Simulation summary

Sm2Mo2C3 (space group C2/m) was studied in r²SCAN, where its volume of the conventional unit cell (14 atoms) equals 218.5 Å³ and its volume per atom equals 15.61 Å³.

Within PBEsol, K2CdZnP2 (space group P-6m2) is found to have a unit-cell volume of 153.6 Å³ and a number of atoms in the cell of 6.

Within r²SCAN, Sc4Pb2N (space group I4/mmm) is found to have a unit cell volume (14 atoms) of 292.7 Å³.

Within r²SCAN, CuAl2-type CuIn2 is found to have a unit cell volume of 233.8 Å³, a number of formula units Z of 4 and a volume per atom of 19.48 Å³.

ScAu4Zn3 (space group P4/mmm) was studied in r²SCAN, where its cell volume (Z = 1) equals 132.6 Å³.

Within SevenNet-l3i5+D3(BJ) (machine-learned potential), beta-Si3N4 is found to have a conventional cell volume of 146.1 Å³ and a number of formula units Z of 2.

CoPt2NiAl4 (space group Pmmm) was studied in rVV10, where its unit cell volume equals 108.2 Å³, its number of atoms in the cell equals 8 and its volume per atom equals 13.52 Å³.

Within rSCAN, NiAs-type BiPt is found to have a volume of the conventional unit cell of 92.24 Å³ and a number of formula units Z of 2.

Within PBEsol, NaSb (space group P21/c) is found to have a unit cell volume of 465.8 Å³, a number of formula units Z of 8 and a volume per atom of 29.11 Å³.

Ti4VC2N3 (space group R3m) was studied in PET-OMat-S (machine-learned potential), where its volume of the unit cell (hexagonal axes) equals 290.1 Å³ and its number of atoms in the cell equals 30.

Within MACE-MPA-0 (machine-learned potential), Ta2O5 (space group Cmmm) is found to have a unit-cell volume (Z = 2) of 198.8 Å³.

AuNiPdSn (space group P3m1) was studied in PBEsol, where its cell volume (Z = 1) equals 70.76 Å³.

Within PBEsol, Cu3Te6BrCl2 (space group P1) is found to have a volume of the unit cell (12 atoms) of 303.3 Å³.

IrCu3 (space group I4/mmm) was studied in r²SCAN, where its cell volume (Z = 2) equals 98.24 Å³ and its volume per atom equals 12.28 Å³.

CuCd2GaS4 (space group I-42m) was studied in PET-MAD-S 1.6+D3(BJ) (machine-learned potential), where its conventional cell volume equals 343.4 Å³, its number of atoms in the cell equals 16 and its volume per atom equals 21.46 Å³.

Within PET-OMat-S (machine-learned potential), Ti4NbW3Cu4 (space group P-1) is found to have a volume of the unit cell of 360.5 Å³ and a number of atoms in the cell of 24.

A15 Zr3Au was studied in B3LYP, where its volume of the conventional unit cell (8 atoms) equals 172.3 Å³ and its volume per atom equals 21.54 Å³.

TiTaCuAu (space group P4mm) was studied in r²SCAN, where its unit-cell volume equals 63.04 Å³ and its number of atoms in the cell equals 4.

CuV6O15 (space group P1) was studied in r2SCAN+U, where its volume of the unit cell equals 524.0 Å³ and its number of atoms in the cell equals 44.

Within LAK, Pb3GeSe4 (space group P4/mmm) is found to have a volume of the unit cell of 238.2 Å³, a number of formula units Z of 1 and a volume per atom of 29.78 Å³.

Within r²SCAN, W7Ta (space group P-4m2) is found to have a volume of the unit cell of 131.4 Å³, a number of formula units Z of 1 and a volume per atom of 16.42 Å³.

ZrTiN2Br2 (space group Pmm2) was studied in PBE+D3(BJ), where its unit cell volume (6 atoms) equals 118.5 Å³ and its volume per atom equals 19.75 Å³.

TiOs2Sn (space group Fm-3m) was studied in HSEsol, where its unit cell volume equals 241.2 Å³ and its number of formula units Z equals 4.

Within PBEsol, SrLaZn2Si2 (space group Pmma) is found to have a unit cell volume of 267.8 Å³ and a number of atoms in the cell of 12.